DFT results

formula	symmetry	system	theory	remark	result
VSr<sub>2</sub>O<sub>4</sub>Cl	Pbcm	600 K	DFT-r2SCAN	-	lattice thermal conductivity (κ<sub>l</sub>) along [100] 1.1 W/mK; κ<sub>L</sub> along b 1.4 W/mK; lattice thermal conductivity along the c axis 1.3 W/mK
SrZnF5	C2/c	-	DFT-r2SCAN	has imaginary modes; without LO-TO splitting	highest phonon wavenumber at q = 0 (without LO–TO splitting) 584 cm^-1
Lu2MoCo2	Immm	-	DFT-r2SCAN	-	calculated electronic band gap 0.0 eV
rutile hafnium oxide	-	biaxial ε<sub>∥</sub> = -1%, (001) plane	TM	-	strain energy 3.211 meV per atom; average in-plane normal stress (+ tensile, − compressive) -3.869 GPa